Simulation summary

According to DFT (LDA), orthorhombic SiSSe (I212121) has a unit-cell volume of 269.8 Å³, a number of formula units Z of 4 and a volume per atom of 22.49 Å³. According to DFT (PBEsol), CdSnN2 (I-42d) has a conventional cell volume of 245.8 Å³ and a number of atoms in the cell of 16. According to hybrid DFT (HSE06), orthorhombic Ba2CuO3 (barium copper oxide) (Immm) has a unit cell volume (Z = 2) of 203.8 Å³ and a volume per atom of 16.98 Å³. At the DFT (PBEsol) level, LaOsGe3 (I4mm) shows a conventional cell volume of 197.1 Å³ and a number of formula units Z of 2. At the HSEsol level, ZrPdZnIn (Imm2) shows a volume of the conventional unit cell (8 atoms) of 138.4 Å³. According to PET-MAD-S 1.6+D3(BJ) (machine-learned potential), Hg2SnSiP4 (Aem2) has a cell volume (32 atoms) of 732.9 Å³. At the PET-MAD-S 1.6 (machine-learned potential) level, orthorhombic LaGaSbBi (C2221) shows a unit-cell volume of 463.9 Å³, a number of formula units Z of 4 and a volume per atom of 28.99 Å³. At the MACE-MPA-0 (machine-learned potential) level, tetragonal K2InGaSe4 (potassium indium gallium selenide) (I-42m) shows a unit cell volume of 463.4 Å³, a number of atoms in the cell of 16 and a volume per atom of 28.96 Å³. According to r2SCAN+rVV10, orthorhombic PbBaSi2O6 (Cmcm) has a unit cell volume (Z = 4) of 616.0 Å³ and a volume per atom of 15.40 Å³. According to DFT (r2SCAN), tetragonal CoCeSiGe2 (I4mm) has a unit cell volume of 171.7 Å³ and a number of atoms in the cell of 10. At the hybrid DFT (HSE06) level, monoclinic Na2ZnPtO4 (sodium zinc platinum oxide) (P2/c) shows a unit-cell volume (16 atoms) of 175.5 Å³. According to DFT (r2SCAN), scheelite-type YAsO4 has a volume of the conventional unit cell of 279.8 Å³ and a number of formula units Z of 4.